Crystal; Symmetry; Theory; Peak figure of merit with holes at 900 K for the lattice scaled from 300 K
Zn2TeS; No. 8; derived from AMSET without the carriers' screening of phonons (r2SCAN's bands fitted to HSE06's, with spin-orbit coupling), and from the phonons' Boltzmann equation (r2SCAN); 0.32